Simulation summary

formula, symmetry, system, theory, remark, result, measured
Pb2O(SO4), C2/m, electrons, r²SCAN+SOC, -, Seebeck coefficient at 600 K and a carrier concentration of 1e+18 cm⁻³ -554 uV/K; Seebeck coefficient at 600 K and a carrier concentration of 1e+19 cm⁻³ -357 uV/K; Seebeck coefficient at 600 K and a carrier concentration of 1e+20 cm⁻³ -172 uV/K; Seebeck coefficient at 600 K and a carrier concentration of 1e+21 cm⁻³ -48 uV/K, -
ScInSeS, R3m, -, r2SCAN meta-GGA, -, "ωLO,max 340 cm⁻¹", -
AuCd-type MoPt, -, -, revPBE+D3, -, enthalpy of formation -0.35 eV/atom, -
Hf2PdN, Cmcm, "ε_[100] = +2%, uniaxial", r2SCAN meta-GGA, -, mean atomic volume 15.1 Å^3/atom, -
K2PbThTe4, P2/m, -, r²SCAN+rVV10, -, energy above the ground-state hull 3 meV/atom; cohesion energy 3.89 eV/atom; volumetric mass density 5.68 g/cm³; formation enthalpy with spin-orbit coupling -1.194 eV/atom, -
CrGeNbO6, P4_2nm, -, r²SCAN+U, -, mean vibrational wavenumber of the Cr sublattice 311 cm⁻¹; mean vibrational wavenumber of the Ge sublattice 267 cm⁻¹; mean vibrational wavenumber of the Nb sublattice 242 cm⁻¹; mean vibrational wavenumber of the O sublattice 482 cm⁻¹, -
AuIn2Ga, R3m, -, PET-OMAD-S (machine-learned potential), -, C44 6.98 GPa; Poisson's ratio (Voigt–Reuss–Hill average) 0.439; aggregate compressional wave velocity VP 2.708 km/s; transverse sound velocity vt of the polycrystalline aggregate 0.891 km/s; θD^el 106.4 K, -
Ga2GeO5, Pnnm, -, r2SCAN meta-GGA, -, volumetric mass density 4.94 g/cm³; E_compound − E_competing phases 14 meV/atom; cohesion energy 4.94 eV/atom, density 4.98 g/cm³
HfSTe, P-6m2, -, r²SCAN+rVV10, -, calculated band gap 0.00 eV, -
3C-GaP, -, -, r2SCAN meta-GGA, -, zone-center transverse-optic mode frequency ωTO 360 cm⁻¹, "zone-centre TO phonon 367 cm⁻¹ (zincblende, Raman)"
AuTi4N2S, P-6m2, -, r2SCAN meta-GGA, -, occupation n_5d per Au atom 9.6; occupied Au 5d band center relative to the Fermi level -4.72 eV; occupation n_3d per Ti atom 2.7; occupied Ti 3d band center relative to the Fermi level -2.91 eV; occupation n_2p per N atom 4.2; occupied N 2p band center relative to the Fermi level -5.62 eV, -
Na2Fe(HPO3)2, Pnma, -, r²SCAN+U, has imaginary modes; without LO-TO splitting, highest Γ-point phonon frequency 2495 cm⁻¹, -
LaNiIn4, Cmcm, -, r2SCAN meta-GGA, -, enthalpy of formation -0.49 eV/atom, -
MgHgSe2, Cm, -, r²SCAN+rVV10, -, average Bader charge of Mg 1.66 e; average Bader charge of Hg 0.41 e; average Bader charge of Se -1.04 e, -
C22H22N2O6, P-1, -, r²SCAN+rVV10, -, enthalpy of formation -0.30 eV/atom, -
Pa3Rh3Sb4, I-43d, "hydrogen interstitial (H_i), under the most favorable growth conditions for the defect", r²SCAN with HSE06 band edges, -, formation energy (EF = Eg/2) 1.13 eV, -